Calculated properties

With r2SCAN0, we obtain for ScInZnSe₃ [Cmcm] a volume of the conventional unit cell (Z = 4) of 599.5 Å³.
Calculations on Au₂NiSn [P4/mmm] with DFT-PBEsol yield a volume of the conventional unit cell of 67.96 Å³ and a number of atoms in the cell of 4.
With SCAN, we obtain for corundum-type Ti₂O₃ a volume of the conventional unit cell (hexagonal axes, 30 atoms) of 307.8 Å³ and a volume per atom of 10.26 Å³.
Calculations on Ta₂NbWO₆ [Cm] with DFT (LDA) yield a volume of the conventional unit cell of 217.7 Å³, a number of atoms in the cell of 20 and a volume per atom of 10.89 Å³.
Calculations on phenacite-type Ge₃N₄ with DFT-PBEsol yield a volume of the conventional unit cell (Z = 2) of 173.0 Å³.
Calculations on Li₃IrSi [R3m] with DFT-r2SCAN yield a volume of the conventional unit cell (hexagonal axes, Z = 3) of 199.9 Å³ and a volume per atom of 13.33 Å³.
With DFT-PBEsol, we obtain for CuCoAl [P6̄2m] a volume of the conventional unit cell (Z = 3) of 106.4 Å³.
Calculations on cubic Rb₂TeBr₆ with r2SCAN+rVV10 yield a volume of the conventional unit cell of 1228 Å³ and a number of atoms in the cell of 36.
With DFT-r2SCAN, we obtain for RbCuH₂ [Fddd] a volume of the conventional unit cell (64 atoms) of 1117 Å³ and a volume per atom of 17.46 Å³.
Calculations on Lu₂C₃N₆ [R3̄c] with r2SCAN+SOC yield a volume of the conventional unit cell (hexagonal axes) of 1001 Å³ and a number of atoms in the cell of 66.
With SevenNet-0 (machine-learned potential), we obtain for HfTiO4 [I-4m2] a volume of the conventional unit cell of 156.1 Å³, a number of atoms in the cell of 12 and a volume per atom of 13.01 Å³.
With DFT-r2SCAN, we obtain for FrRb₃O [Pm3̄m] a volume of the conventional unit cell of 232.3 Å³, a number of atoms in the cell of 5 and a volume per atom of 46.47 Å³.
With HISS, we obtain for ZrFeSi [P4/nmm] a volume of the conventional unit cell of 90.77 Å³, a number of atoms in the cell of 6 and a volume per atom of 15.13 Å³.
Calculations on Ca₂Au₃Ga₄Bi [P4̄m2] with DFT-r2SCAN yield a volume of the conventional unit cell (Z = 1) of 217.7 Å³.
With r2SCAN+rVV10, we obtain for Ba2PaAs3 [C2/m] a volume of the conventional unit cell of 761.5 Å³, a number of atoms in the cell of 24 and a volume per atom of 31.73 Å³.
Calculations on Zr₂Co [I4/mcm] with PBE0 yield a volume of the conventional unit cell (Z = 4) of 232.8 Å³.